## Sr2PbTe3 [Immm]
r2SCAN shifted to the HSE06 gap+SOC results
theoretical offset of the absorption onset above the band gap: 0.08 eV
E_onset (direct absorption, α = 10/μm): 1.88 eV
ideal solar cell efficiency for a 0.5 μm thick absorber with direct absorption only: 24.9 %

## zirconium nickel bismuth antimonide Zr3Ni4Bi2Sb2 [No. 121]
r2SCAN shifted to the HSE06 gap results
theoretical offset of the absorption onset above the band gap: 0.50 eV
E_onset (direct absorption, α = 10/μm): 1.64 eV
absorption coefficient at 589 nm from direct transitions: 44 per μm
ideal solar cell efficiency for a 0.5 μm thick absorber with direct absorption only: 17.5 %

## Rb2PdAuO4 [Amm2]
r2SCAN shifted to the HSE06 gap results
theoretical offset of the absorption onset above the band gap: 0.12 eV
E_onset (direct absorption, α = 10/μm): 1.39 eV
ideal solar cell efficiency for a 0.5 μm thick absorber with direct absorption only: 26.8 %

## potassium thallium iron chloride K3TlFe2Cl9 [No. 8]
r2SCAN+U+rVV10 shifted to the HSE06 gap results
theoretical offset of the absorption onset above the band gap: 0.39 eV
E_onset (direct absorption, α = 10/μm): 2.13 eV
absorption coefficient at 589 nm from direct transitions: 8.2 per μm
ideal solar cell efficiency for a 0.5 μm thick absorber with direct absorption only: 17.8 %

## SrGeS2 [No. 6]
r2SCAN shifted to the HSE06 gap results
theoretical offset of the absorption onset above the band gap: 0.01 eV
E_onset (direct absorption, α = 10/μm): 2.17 eV
absorption coefficient at 589 nm from direct transitions: 9.2 per μm
ideal solar cell efficiency for a 0.5 μm thick absorber with direct absorption only: 32.3 %

## barium gold oxide BaAu2O2 [No. 141]
r2SCAN shifted to the HSE06 gap results
theoretical offset of the absorption onset above the band gap: 0.07 eV
E_onset (direct absorption, α = 10/μm): 3.27 eV
absorption coefficient at 589 nm from direct transitions: 0.00 per μm
ideal solar cell efficiency for a 0.5 μm thick absorber with direct absorption only: 8.5 %

## Ba4Ag2Mn2O2(AsO3)(AsO4)3 [No. 1]
r2SCAN+U shifted to the HSE06 gap results
theoretical offset of the absorption onset above the band gap: 0.25 eV
E_onset (direct absorption, α = 10/μm): 4.72 eV
absorption coefficient at 589 nm from direct transitions: 0.00 per μm
ideal solar cell efficiency for a 0.5 μm thick absorber with direct absorption only: 4.9 %

## NaBaAs [P-62m]
r2SCAN+rVV10 shifted to the HSE06 gap results
theoretical offset of the absorption onset above the band gap: 0.23 eV
E_onset (direct absorption, α = 10/μm): 2.20 eV
absorption coefficient at 589 nm from direct transitions: 7.9 per μm
ideal solar cell efficiency for a 0.5 μm thick absorber with direct absorption only: 26.6 %

## calcium copper scandium telluride CaCuScTe3 [No. 11]
r2SCAN+rVV10 shifted to the HSE06 gap results
theoretical offset of the absorption onset above the band gap: 0.58 eV
E_onset (direct absorption, α = 10/μm): 2.21 eV
absorption coefficient at 589 nm from direct transitions: 5.4 per μm
ideal solar cell efficiency for a 0.5 μm thick absorber with direct absorption only: 17.9 %

## barium bismuth phosphide Ba6Bi3P [No. 14]
r2SCAN shifted to the HSE06 gap+SOC results
theoretical offset of the absorption onset above the band gap: 0.23 eV
E_onset (direct absorption, α = 10/μm): 1.49 eV
absorption coefficient at 589 nm from direct transitions: 32 per μm
ideal solar cell efficiency for a 0.5 μm thick absorber with direct absorption only: 20.4 %

## K2HfSnS4 [P2/m]
r2SCAN+rVV10 shifted to the HSE06 gap results
theoretical offset of the absorption onset above the band gap: 1.11 eV
E_onset (direct absorption, α = 10/μm): 2.26 eV
absorption coefficient at 589 nm from direct transitions: 3.2 per μm
ideal solar cell efficiency for a 0.5 μm thick absorber with direct absorption only: 7.5 %

## silver vanadium oxide Ag2V2O7 [No. 43]
r2SCAN shifted to the HSE06 gap results
theoretical offset of the absorption onset above the band gap: 0.04 eV
E_onset (direct absorption, α = 10/μm): 1.96 eV
absorption coefficient at 589 nm from direct transitions: 43 per μm
ideal solar cell efficiency for a 0.5 μm thick absorber with direct absorption only: 21.3 %

## europium yttrium gold telluride EuYAuTe3 [No. 63]
r2SCAN+rVV10 shifted to the HSE06 gap results
theoretical offset of the absorption onset above the band gap: 0.29 eV
E_onset (direct absorption, α = 10/μm): 2.52 eV
absorption coefficient at 589 nm from direct transitions: 8.4 per μm
ideal solar cell efficiency for a 0.5 μm thick absorber with direct absorption only: 24.3 %

## calcium indium arsenide Ca5In2As6 [No. 55]
r2SCAN+rVV10 shifted to the HSE06 gap results
theoretical offset of the absorption onset above the band gap: 0.53 eV
E_onset (direct absorption, α = 10/μm): 2.11 eV
absorption coefficient at 589 nm from direct transitions: 10 per μm
ideal solar cell efficiency for a 0.5 μm thick absorber with direct absorption only: 20.1 %

## Bi4SiSe7 [No. 164]
r2SCAN+rVV10 shifted to the HSE06 gap results
theoretical offset of the absorption onset above the band gap: 0.41 eV
E_onset (direct absorption, α = 10/μm): 1.55 eV
absorption coefficient at 589 nm from direct transitions: 40 per μm
ideal solar cell efficiency for a 0.5 μm thick absorber with direct absorption only: 20.3 %

## silver mercury ruthenium fluoride Ag2HgRuF8 [No. 10]
r2SCAN shifted to the HSE06 gap results
theoretical offset of the absorption onset above the band gap: 0.06 eV
E_onset (direct absorption, α = 10/μm): 3.03 eV
absorption coefficient at 589 nm from direct transitions: 0.00 per μm
ideal solar cell efficiency for a 0.5 μm thick absorber with direct absorption only: 7.6 %